Ac1 Cs2 O6 Pu1 [Fm-3m, no. 225] was studied in r²SCAN+U, where its nearest neighbours (Pu–O) equals 2.02 Å, its nearest neighbours (Ac–O) equals 2.51 Å and its nearest neighbours (Cs–O) equals 3.21 Å.
Within r2SCAN, Al2 Ba1 Cu4 [I4/mcm, no. 140] is found to have a states at the Fermi level per eV per atom of its element (Ba 5d) of 0.71, a states at the Fermi level per eV per atom of its element (Cu 3d) of 0.13 and a states at the Fermi level per eV per atom of its element (Al 3p) of 0.78.
Li2 S4 Sc1 Y1 [P2/m, no. 10] was studied in LDA, where its hole mass (harmonic mean over directions) equals 0.686 m_e.
Within r2SCAN, Be1 F6 Li2 Na1 [C2/c, no. 15] is found to have an electrons per atom (filled shells, F 2p) of 5.6 and a band centre from the valence band top (filled shells, F 2p) of -1.33 eV.
Ge4 Ir5 La2 [Fmmm, no. 69] was studied in r2SCAN, where its electrons per atom (filled shells, La 5d) equals 2.0, its band centre from the Fermi level (filled shells, La 5d) equals -3.07 eV, its electrons per atom (filled shells, La 4f) equals 0.2, its band centre from the Fermi level (filled shells, La 4f) equals -2.15 eV, its electrons per atom (filled shells, Ir 5d) equals 8.1 and its band centre from the Fermi level (filled shells, Ir 5d) equals -3.18 eV.
Within r²SCAN+rVV10, As2 Bi1 S4 [P1, no. 1] is found to have an energy above hull of 90 meV/atom, a cohesive energy of 3.18 eV/atom, a density of 4.69 g/cm³ and a formation energy with spin-orbit coupling of -0.139 eV/atom.
Ba2GeAl [R3m] was studied in PBEsol, where its phonon-limited resistivity at 300 K equals 64 μΩ cm.
Within r2SCAN, K2 Li2 O4 Th1 [C2/m, no. 12] is found to have a static permittivity of 10.
Within r2SCAN, Cr1 Nb2 Sb5 Ti8 [I422, no. 97] (remark: metallic, and in good metals electrons carry most of the heat) is found to have a bulk over shear modulus of 1.95, a longitudinal sound speed of 5.47 km/s, a transverse sound speed of 3.02 km/s, a mean sound speed of 3.36 km/s, a Debye temperature of 380 K and a minimum lattice thermal conductivity of 0.92 W/(m K).
As3 Ge1 Mg1 Rh6 [P-6m2, no. 187] was studied in r2SCAN, where its energy of formation equals -0.6 eV/atom.
half-Heusler TiCoSb was studied in r2SCAN, where its density equals 7.57 g/cm³, its energy above competing phases equals -277 meV/atom and its cohesive energy equals 4.62 eV/atom.
Within r2SCAN, Ca 2p core-level photoemission in Au2 Ca1 Ge2 [I4/mmm, no. 139] (reference: calcium, in space group 225) is found to have a binding energy from the Fermi level of 346.18 eV, a binding energy shift of -0.02 eV, an initial state part of the shift of -0.49 eV and a screening part of the shift of 0.47 eV.
A Ta_Si center in amorphous Si4N2O5 (averaged over sites, EF = E_VBM, chemical potentials from bcc Ta and elemental Si) was studied in r2SCAN (remark: the same calculation in HSE06 failed its lab check in oxides; a learned potential made the glass), where its formation energy (charge +1) equals -0.20 eV, its formation energy (charge 0) equals 2.24 eV and its formation energy (charge -1) equals 5.38 eV.
Within r²SCAN+U, Ba1 O16 Ti8 [P-1, no. 2] is found to have an electron mass (along a) of 4.2 m_e, an electron mass (at 7° from the normal to the ac plane) of 15 m_e and an electron mass (at 9° from the normal to the ab plane) of 40 m_e.
Within r2SCAN, Bi2 Cl1 Ho1 O4 [P4/mmm, no. 123] is found to have a mean on site force constant (Ho) of 192 N/m, a mean on site force constant (Bi) of 226 N/m, a mean on site force constant (O) of 163 N/m and a mean on site force constant (Cl) of 31 N/m.
Cu1 Fe1 O7 P2 [P1, no. 1] was studied in r²SCAN+U, where its bulk over shear modulus equals 2.47, its longitudinal sound speed equals 6.62 km/s, its transverse sound speed equals 3.40 km/s, its mean sound speed equals 3.81 km/s, its Debye temperature equals 510 K and its minimum lattice thermal conductivity equals 1.5 W/(m K).
ZrGeTeSe3 [Cmc21] was studied in r²SCAN+rVV10, where its hole mass (along c) equals 0.26 m_e, its hole mass (along a) equals 0.76 m_e and its hole mass (along b) equals 1.2 m_e.
In2 Se4 V1 [P-3m1, no. 164] was studied in r²SCAN+rVV10, where its calculated band gap equals 0.2 eV.
Within PBEsol, Ca1 Mg1 Se2 [Cmcm, no. 63] is found to have a mean electronic relative permittivity of 5.761 and a long-wavelength refractive index (mean over directions) of 2.400.
Ag2Mn(BO3)2 [R-3] was studied in r²SCAN+U, where its elastic constant (C15) equals 2.3 GPa.
Ba3 La1 S6 Y1 [R-3c, no. 167] was studied in r²SCAN+rVV10, where its electrons per atom (filled shells, Ba 5p) equals 6.0, its band centre from the valence band top (filled shells, Ba 5p) equals -11.80 eV, its electrons per atom (filled shells, La 5d) equals 1.8, its electrons per atom (filled shells, La 4f) equals 0.2, its band centre from the valence band top (filled shells, La 4f) equals -0.90 eV and its electrons per atom (filled shells, Y 4d) equals 1.9.
gadolinium orthoferrite (GdFeO3) was studied in HSE06, where its elastic constant C33 equals 310 GPa, its elastic constant C44 equals 93.9 GPa and its elastic constant C66 equals 118 GPa.
Within r2SCAN, Ru3 Sb2 Zr2 [R3m, no. 160] is found to have a vibrational free energy (50 K) of 32 meV/atom, a vibrational free energy (100 K) of 29 meV/atom, a vibrational free energy (200 K) of 12 meV/atom, a vibrational free energy (298 K) of -16 meV/atom, a vibrational free energy (600 K) of -143 meV/atom and a vibrational free energy (1000 K) of -372 meV/atom.
Au3 Ba4 Ge20 [Pm-3n, no. 223] was studied in r2SCAN, where its states at the Fermi level equals 0.28 per eV per atom.